First-principles data

compound & symmetry & method & result \\
\hline
Hf1 Ti3 & Pmmm & DFT-PBE & volume of the conventional unit cell 74.40 Å³; number of formula units Z 1 \\
As2 Pa1 Zr1 & P4/nmm & DFT-r2SCAN & unit cell volume (Z = 2) 178.9 Å³; volume per atom 22.36 Å³ \\